Simulation summary

Calculations on MgNi2(PO4)2 in C2/c with r2SCAN+U yield a zz component of the Mg electric-field-gradient tensor in its principal axis system of 1.27 ×10²¹ V/m², an EFG asymmetry parameter η at the Mg site of 0.33, a Mg quadrupolar coupling constant C_Q (absolute value) of 6.10 MHz and a Mg NQR frequency ν_NQR (highest line) of 1.79 MHz.